Calculated properties

r²SCAN gives Nb3MoCo2 (Fmm2) a N_4d(EF) of Nb in states/(eV·Nb atom) of 0.74, a N_4d(EF) of Mo in states/(eV·Mo atom) of 0.88 and a N_3d(EF) of Co in states/(eV·Co atom) of 0.52.

r2SCAN with spin–orbit coupling gives CB electrons in MgGa₂SnAs₄ (I-42m) a largest ratio of power factor to scattering time at 300 K of 3.8 ×10¹⁰ W/(m K² s), a largest ratio of power factor to scattering time at 600 K of 14 ×10¹⁰ W/(m K² s) and a largest ratio of power factor to scattering time at 900 K of 32 ×10¹⁰ W/(m K² s).

r²SCAN predicts that Hf2TiSe4 (C2/m) has a stiffness coefficient c11 of 123 GPa, a stiffness coefficient c12 of 36.9 GPa, a stiffness coefficient c13 of 48.5 GPa, a stiffness coefficient c22 of 126 GPa, a stiffness coefficient c23 of 43.7 GPa and a stiffness coefficient c33 of 136 GPa.

HSE gives Cd3Hg2Zn3S8 (P3m1) a theoretical energy gap of 1.60 eV.